Task: estimate the r2SCAN+rVV10 result for Rb2ErPuTe4 (P2/m).
Answer: size of the spin moment μS per plutonium atom with spin-orbit interaction, neglecting 4f moments 4.78 μB